{"compound": "CaEuBr4", "space_group": "P2/m, no. 10", "method": "r2SCAN+rVV10", "magnetization M [Bohr magnetons per atom]": 1.2}
{"compound": "Ba5PrCoHf5O18", "space_group": "R3", "method": "r2SCAN+rVV10", "remark": "4f moments left out", "magnetization M [Bohr magnetons per atom]": 0.0}